When VBr3 in P-1 is calculated with r2SCAN+U+rVV10, the site moments (V) is 1.86 μB.